DFT results

compound; space group; functional; net moment [μB per formula unit]
zircon-type ScPO4; -; r2SCAN+rVV10; 0.00
Cu2CrSnSe4; Pm; r²SCAN; 3.05